Simulation summary

Formula & Space group & Method & Remark & Result & lab value \\
\hline
K3AcSc2Te6 & C2/m & r²SCAN+rVV10 & - & E above hull 30 meV per atom; cohesive energy Ec 4.05 eV per atom; mass density 4.74 g/cc; formation energy per atom including spin-orbit coupling -1.539 eV per atom & - \\
PuLaNI2Br & C2/m & r²SCAN+rVV10 & - & E above hull 13 meV per atom; cohesive energy Ec 4.67 eV per atom; mass density 6.62 g/cc; formation energy per atom including spin-orbit coupling -1.799 eV per atom & - \\
Mn3K2O7 & P-1 & r²SCAN+U & - & E above hull 0.0 meV per atom; mass density 3.77 g/cc & - \\
PbCaNa2O4 & P2/m & r²SCAN & - & E above hull 23 meV per atom; cohesive energy Ec 4.20 eV per atom; mass density 5.53 g/cc; formation energy per atom including spin-orbit coupling -1.872 eV per atom & - \\
K5AuO2Br2 & Pbam & r²SCAN+rVV10 & - & E above hull 0.0 meV per atom; cohesive energy Ec 3.24 eV per atom; mass density 3.82 g/cc; formation energy per atom including spin-orbit coupling -1.527 eV per atom & - \\
MoPaAcO6 & Pc & r²SCAN & - & E above hull 232 meV per atom; cohesive energy Ec 6.72 eV per atom; mass density 9.04 g/cc; formation energy per atom including spin-orbit coupling -3.107 eV per atom & - \\
blödite (Na2Mg(SO4)2·4H2O) & - & r²SCAN & - & E above hull 0.0 meV per atom; cohesive energy Ec 4.08 eV per atom; mass density 2.27 g/cc & density 2.23 g/cm³ (blödite) \\
Rb2VIBr5 & Imm2 & r²SCAN+U+rVV10 & - & E above hull 69 meV per atom; mass density 4.27 g/cc; formation energy per atom including spin-orbit coupling -1.317 eV per atom & - \\
Os2Ca2O7 & C2 & r²SCAN & - & E above hull 0.0 meV per atom; cohesive energy Ec 5.68 eV per atom; mass density 7.03 g/cc; formation energy per atom including spin-orbit coupling -2.024 eV per atom & - \\
C9H7ClN2O2 & P-1 & r²SCAN+rVV10 & - & E above hull 522 meV per atom; cohesive energy Ec 4.85 eV per atom; mass density 1.58 g/cc & - \\
CaYO2Cl & C2/m & r²SCAN & - & E above hull 29 meV per atom; cohesive energy Ec 6.02 eV per atom; mass density 3.45 g/cc & - \\
Cr4SiSe8 & F-43m & r²SCAN & - & E above hull 40 meV per atom; cohesive energy Ec 3.71 eV per atom; mass density 5.10 g/cc & - \\
C8H6FNO & P2_1 & r²SCAN+rVV10 & - & E above hull 248 meV per atom; cohesive energy Ec 5.23 eV per atom; mass density 1.54 g/cc & - \\
HgPbTl2I6 & P1 & r²SCAN+rVV10 & - & E above hull 73 meV per atom; cohesive energy Ec 2.28 eV per atom; mass density 6.08 g/cc; formation energy per atom including spin-orbit coupling -0.489 eV per atom & - \\
Ho3ONSe2 & C2/m & r²SCAN & 4f levels left out & E above hull 2 meV per atom; mass density 7.98 g/cc & - \\
ordered Cs0.25Rb0.75I & Pm-3m & r²SCAN+rVV10 & - & E above hull 18 meV per atom; cohesive energy Ec 2.85 eV per atom; mass density 3.66 g/cc; formation energy per atom including spin-orbit coupling -1.701 eV per atom & - \\
VRb2Se3 & C2/m & r²SCAN+rVV10 & - & E above hull 12 meV per atom; cohesive energy Ec 3.69 eV per atom; mass density 3.85 g/cc & - \\
CrAgO4 & P2_1/c & r²SCAN & - & E above hull 61 meV per atom; cohesive energy Ec 4.16 eV per atom; mass density 4.35 g/cc & - \\
RbNaTeF6 & P312 & r²SCAN & - & E above hull 99 meV per atom; cohesive energy Ec 3.60 eV per atom; mass density 3.27 g/cc; formation energy per atom including spin-orbit coupling -2.551 eV per atom & - \\
MnY3O6 & Cmc2_1 & r²SCAN+U & - & E above hull 80 meV per atom; mass density 5.32 g/cc & - \\
Mn3Rb2Se4 & Ibam & r²SCAN+rVV10 & - & E above hull 0.0 meV per atom; cohesive energy Ec 3.74 eV per atom; mass density 4.44 g/cc & - \\
K3Rb3Te4Se2 & P-62m & r²SCAN+rVV10 & - & E above hull 38 meV per atom; cohesive energy Ec 2.75 eV per atom; mass density 3.48 g/cc; formation energy per atom including spin-orbit coupling -1.023 eV per atom & - \\
Au2Cs3Br & P4/mmm & r²SCAN & - & E above hull 8 meV per atom; cohesive energy Ec 2.62 eV per atom; mass density 6.09 g/cc; formation energy per atom including spin-orbit coupling -0.870 eV per atom & - \\
CoLiKO3 & Cmcm & r²SCAN+U & - & E above hull 66 meV per atom; mass density 3.60 g/cc & - \\
Tl3Rb5O & Cmcm & r²SCAN & - & E above hull 0.0 meV per atom; cohesive energy Ec 1.91 eV per atom; mass density 5.15 g/cc; formation energy per atom including spin-orbit coupling -0.512 eV per atom & - \\
PdTl2I2Cl4 & C2/m & r²SCAN+rVV10 & - & E above hull 15 meV per atom; cohesive energy Ec 2.72 eV per atom; mass density 5.69 g/cc; formation energy per atom including spin-orbit coupling -0.760 eV per atom & - \\
Y2Si9B36C & Cm & r²SCAN & - & E above hull 0.0 meV per atom; cohesive energy Ec 6.08 eV per atom; mass density 2.85 g/cc & - \\
BiCsSe2 & R-3m & r²SCAN+rVV10 & - & E above hull 0.0 meV per atom; cohesive energy Ec 3.11 eV per atom; mass density 6.19 g/cc; formation energy per atom including spin-orbit coupling -0.848 eV per atom & - \\
BeZn3O4 & Pmn2_1 & r²SCAN & - & E above hull 23 meV per atom; cohesive energy Ec 4.40 eV per atom; mass density 5.41 g/cc & - \\
Co3AsO8 & C2/m & r²SCAN+U & - & E above hull 139 meV per atom; mass density 5.10 g/cc & - \\
LaSiF7 & P21/c & r²SCAN & - & E above hull 0.0 meV per atom; cohesive energy Ec 5.55 eV per atom; mass density 4.08 g/cc & - \\
HgLaCsS3 & Cmcm & r²SCAN+rVV10 & - & E above hull 4 meV per atom; cohesive energy Ec 4.06 eV per atom; mass density 5.21 g/cc; formation energy per atom including spin-orbit coupling -1.572 eV per atom & - \\